Calculated properties

r2SCAN+rVV10 shifted to the HSE06 gap run on monoclinic C12H15Cl3NO5P (space group P2_1) finished: n_∞ = 1.68, optical dielectric constant = 2.81, refractive index n (λ = 589 nm) = 1.70, birefringence in the long-wavelength limit = 0.063, refractive-index anisotropy at 589 nm = 0.069, Abbe's number = 49